DFT results

Sr2ScAlS5 (space group Cmc2_1) was studied in r2SCAN, where its vibrational entropy (50 K) equals 22.5 J/(mol K), its vibrational entropy (100 K) equals 79.2 J/(mol K), its vibrational entropy (200 K) equals 184.5 J/(mol K), its vibrational entropy (298 K) equals 261.9 J/(mol K), its vibrational entropy (600 K) equals 410.4 J/(mol K) and its vibrational entropy (1000 K) equals 522.9 J/(mol K).